DFT results

[r2SCAN] chalcopyrite CuBS2 (remark: without LO-TO splitting): highest zone-center phonon frequency = 653 cm-1
[r2SCAN] KAcRhO3 (space group C2/m): formation energy = -2.13 eV/atom
[r2SCAN] calcium thiosilicate (space group P2_1/m): mean Bader basin volume (Ca) = 13.8 Å³, mean Bader basin volume (Si) = 5.3 Å³, mean Bader basin volume (S) = 30.8 Å³
[r2SCAN] SrCaFe2As2F2 (space group P4mm), T = 600 K: lattice thermal conductivity (a) = 2.9 W/(m K), lattice thermal conductivity (b) = 2.9 W/(m K), lattice thermal conductivity (c) = 1.8 W/(m K)